Hf₄Fe₃Rh (Pmmm) / SevenNet-l3i5 (machine-learned potential) / unit cell volume (8 atoms): 128.3 Å³ / volume per atom: 16.03 Å³
NdGeSi (Cmcm) / PBEsol / unit cell volume (Z = 4): 259.2 Å³ / volume per atom: 21.60 Å³
Ta₂Ni₃ (P4/mmm) / r2SCAN / unit cell volume: 268.8 Å³ / number of atoms in the cell: 20 / volume per atom: 13.44 Å³
AsBi₄P (Cm) / HSE06+D3(BJ) / unit cell volume: 338.4 Å³ / number of formula units Z: 2
CsRb2ScF6 (Fm-3m) / LDA / unit cell volume: 813.1 Å³ / number of atoms in the cell: 40
uranyl metaborate (UB₂O₆) (C2) / r²SCAN+D4 / unit cell volume: 228.4 Å³ / number of formula units Z: 2 / volume per atom: 12.69 Å³
Li2V2O3(PO4)2 (P21212) / r2SCAN / unit cell volume (Z = 2): 438.3 Å³ / volume per atom: 12.89 Å³
Cs₃ScSi₂O₆F₂ (P-3m1) / r2SCAN / unit cell volume (14 atoms): 237.4 Å³
CsInO₂ (P6₃/mmc) / MACE-MPA-0+D3(BJ) (machine-learned potential) / unit cell volume: 137.8 Å³ / number of atoms in the cell: 8
RbKBaSnI6 (R3) / HSE06 / unit cell volume (hexagonal axes, Z = 3): 1522 Å³ / volume per atom: 50.72 Å³
Mg₅Se₂Te₃ (I-4m2) / PBEsol / unit cell volume: 605.5 Å³ / number of formula units Z: 2
TiAu6In (C2/m) / PET-OMAD-S (machine-learned potential) / unit cell volume: 274.8 Å³ / number of atoms in the cell: 16
VCr₃ (Immm) / MACE-MPA-0 (machine-learned potential) / unit cell volume (Z = 2): 97.25 Å³
Zn₃F₂Br₄ (I4/mmm) / PBEsol / unit cell volume (18 atoms): 431.6 Å³
CoAgTe₄ (P2/m) / PBEsol / unit cell volume: 143.7 Å³ / number of atoms in the cell: 6
rutile-type ruthenium oxide / vdW-DF3-opt2 / unit cell volume (6 atoms): 62.89 Å³ / volume per atom: 10.48 Å³